{"compound": "LuY2LaO6", "space_group": "P3m1, no. 156", "system": "(0001) biaxial strain, ε∥ = -1.5%, ε⊥ = 0", "method": "DFT-r2SCAN", "⟨dNN⟩ [angstrom]": 2.272, "shortest bond length from O to its first coordination sphere [angstrom]": 2.183, "longest O bond length in the first coordination shell [angstrom]": 3.178}
{"compound": "Mo3FeS4", "space_group": "P-1, no. 2", "method": "DFT-r2SCAN", "mean local plus induced spin moment per Fe atom [μ_B]": 4}
{"compound": "AuYSrS3", "space_group": "P2_1/m, no. 11", "method": "DFT-r2SCAN", "conduction-band density-of-states effective mass [mₑ]": 0.44, "CB effective density of states at 300 K [cm⁻³]": 7.4e+18, "splitting between the lowest and second-lowest conduction bands [eV]": 0.90, "hole effective mass mh* [mₑ]": 0.57, "mh* (DOS) [mₑ]": 0.98, "effective valence band density of states (300 K) [cm⁻³]": 2.4e+19}
{"compound": "MoPbCsF6", "space_group": "Imma, no. 74", "method": "r2SCAN+U", "convex hull distance ΔE_hull [meV atom⁻¹]": 19, "mass density [g cm⁻³]": 5.27, "formation energy E_f calculated with spin–orbit coupling (SOC) [eV atom⁻¹]": -2.749}
{"compound": "BiAlNi2Hf2", "space_group": "I-42d, no. 122", "method": "DFT-r2SCAN", "Fröhlich α (electrons)": 0.182, "electron polaron binding energy [meV]": 5.4, "electron polaron effective mass [mₑ]": 0.57, "hole Fröhlich parameter αh": 0.292, "E_bind of the hole polaron [meV]": 8.7, "mean energy of the longitudinal polar phonons [meV]": 30}
{"compound": "ordered Mg0.5Zn0.5S0.25Te0.75", "space_group": "Cm, no. 8", "method": "DFT-PBEsol", "E_form [eV atom⁻¹]": -0.69}
{"compound": "Fe4TaY", "space_group": "F-43m, no. 216", "method": "DFT-r2SCAN", "N(EF) [per eV per atom]": 0.59}
{"compound": "Mg3Cu2Pb", "space_group": "P4/mmm", "method": "TM", "D(E) averaged from about 0.2 eV below to about 0.2 eV above EF [states/eV per atom]": 0.309}
{"compound": "BaInBF6", "space_group": "P1, no. 1", "system": "electron transport", "method": "r2SCAN + spin-orbit coupling", "peak τ-scaled power factor σS²/τ at 600 K under the constraint abs(S) ≥ 100 μV K⁻¹ [×10¹⁰ W/(m K² s)]": 11}
{"compound": "AuSn(10-10) on a PtTe(0001) substrate", "method": "r2SCAN+rVV10", "interfacial work of separation [J m-2]": 0.677, "shortest interatomic distance across the interface [angstrom]": 2.91, "Φ(AuSn) − Φ(PtTe) [eV]": -0.402}
{"compound": "BeZn3S4", "space_group": "P-43m, no. 215", "method": "DFT-r2SCAN", "largest linear electro-optic coefficient [pm/V]": 1.39, "maximum electro-optic figure of merit n³r [pm/V]": 17.1, "max. EO figure of merit n³r/εr (εr parallel to the field) [pm/V]": 2.06, "index of refraction": 2.306}
{"compound": "Bi2CaO4", "space_group": "R3m, no. 160", "method": "DFT-r2SCAN", "electron band mass [mₑ]": 0.65}
{"compound": "ReEu3O6", "space_group": "P2_1/c, no. 14", "method": "DFT-HSE06", "computed band gap Eg [eV]": 0.30}
{"compound": "Ni2Li3H7", "space_group": "I4/mmm, no. 139", "method": "DFT-r2SCAN", "Fermi-level DOS projected onto Ni 3d orbitals (per eV per Ni atom)": 0.11, "Fermi-level DOS projected onto H 1s orbitals (per eV per H atom)": 0.025}
{"compound": "IrSi3As2", "space_group": "P1, no. 1", "method": "r2SCAN + spin-orbit coupling", "energy separation of the spin-split valence bands [meV]": 38, "spin-orbit-induced spin splitting in the conduction band [meV]": 7, "conduction-band spin-splitting coefficient α [eV Å]": 0.27}
{"compound": "W3Si4", "space_group": "I4/mmm, no. 139", "method": "DFT-r2SCAN", "real part of the dielectric function at 633 nm": 14, "imaginary part of the relative permittivity at 633 nm": 25}
{"compound": "NiMn2Si", "space_group": "F-43m, no. 216", "method": "DFT-r2SCAN", "n(Mn 3d) per atom summed over filled states": 5.8, "centre of gravity of the occupied Mn 3d states with respect to the Fermi energy [eV]": -3.16, "n(Ni 3d) per atom summed over filled states": 8.9, "centre of gravity of the occupied Ni 3d states with respect to the Fermi energy [eV]": -2.37, "n(Si 3p) per atom summed over filled states": 3.4, "centre of gravity of the occupied Si 3p states with respect to the Fermi energy [eV]": -4.59}
{"compound": "La2Pd2AsPO2", "space_group": "P4mm", "system": "at 600 K", "method": "DFT-r2SCAN", "median free path of the heat carriers [nm]": 5.4, "median phonon group velocity (heat-carrying modes) [km/s]": 2.2, "median τph (heat carriers) [ps]": 3.2}
{"compound": "calcium iridate (CaIrO3)", "space_group": "Pnma, no. 62", "method": "DFT-r2SCAN", "calcium electric field gradient (Vzz) [×10²¹ V/m²]": -2.57, "asymmetry parameter of the electric field gradient at Ca": 0.12, "magnitude of e²qQ/h at the Ca site [MHz]": 2.54, "Ca NQR frequency ν_NQR (highest line) [MHz]": 0.542}
{"compound": "Ho2Si4CN6", "space_group": "P2_1/c, no. 14", "system": "V_C", "method": "r2SCAN with HSE06 band edges", "remark": "further charges may be stable", "no. of unpaired electrons for defect charge +4": 0.00, "no. of unpaired electrons for defect charge +2": 0.00, "no. of unpaired electrons for defect charge +1": 1, "no. of unpaired electrons for defect charge 0": 0.00, "no. of unpaired electrons for defect charge -1": 1, "no. of unpaired electrons for defect charge -2": 0.00}
{"compound": "In2ZnGeN4", "space_group": "I-42m, no. 121", "method": "DFT-r2SCAN", "largest linear electro-optic coefficient [pm/V]": 1.71, "maximum electro-optic figure of merit n³r [pm/V]": 31.9, "max. EO figure of merit n³r/εr (εr parallel to the field) [pm/V]": 2.69}
{"compound": "ZnBa2B2S6", "space_group": "C2/m, no. 12", "method": "r2SCAN shifted to the HSE06 gap", "zero-frequency electronic refractive index": 2.26, "optical dielectric constant": 5.10, "589 nm refractive index": 2.38, "birefringence Δn at long wavelengths": 0.295, "Δn at 589 nm": 0.375, "photon energy at which the direct absorption coefficient reaches 1 μm⁻¹ [eV]": 2.61}
{"compound": "Mn17S18", "space_group": "R-3m", "method": "DFT-r2SCAN", "n(Mn 3d) per atom summed over filled states": 5.3, "centre of gravity of the occupied Mn 3d states with respect to the Fermi energy [eV]": -2.75, "n(S 3p) per atom summed over filled states": 5.0, "centre of gravity of the occupied S 3p states with respect to the Fermi energy [eV]": -3.45}
{"compound": "FeNi3(111) on a TaNi3(100) substrate, fit 2", "method": "r2SCAN+rVV10", "interfacial work of separation [J m-2]": 5.06, "shortest interatomic distance across the interface [angstrom]": 2.48, "Φ(FeNi3) − Φ(TaNi3) [eV]": 0.0601}
{"compound": "Sc4FePt", "space_group": "C2/c", "method": "DFT-r2SCAN", "computed band gap Eg [eV]": 0.00}
{"compound": "Pb(110) on a ZnSiN2(010) substrate", "method": "r2SCAN+rVV10", "remark": "this method failed a lab check: work of separation", "interfacial work of separation [J m-2]": 0.82}
{"compound": "TbKO2", "space_group": "P6_3/mmc, no. 194", "method": "r2SCAN+rVV10", "E_form [eV atom⁻¹]": -3.07}
{"compound": "Pt2RhFe", "space_group": "I4/mmm, no. 139", "method": "DFT-r2SCAN", "E_form [eV atom⁻¹]": -0.23}
{"compound": "Nb2Se3(10-1) on a Ta2O5(111) substrate", "method": "r2SCAN+rVV10", "shortest interatomic distance across the interface [angstrom]": 2.30, "interfacial dipole [eV]": -0.18}
{"compound": "InCoFeTa", "space_group": "F-43m, no. 216", "method": "DFT-r2SCAN", "nearest-neighbour Fe–In distance [angstrom]": 2.67, "nearest-neighbour Ta–Co distance [angstrom]": 2.67, "nearest-neighbour Ta–Fe distance [angstrom]": 2.67}
{"compound": "NpKB12", "space_group": "Fm-3m, no. 225", "method": "DFT-r2SCAN", "n(B 2p) per atom summed over filled states": 2.4, "centre of gravity of the occupied B 2p states with respect to the Fermi energy [eV]": -4.26}
{"compound": "Cu2RaO2 (100)", "space_group": "I4_1/amd, no. 141", "method": "DFT-r2SCAN", "surface energy per unit area [J m-2]": 0.63}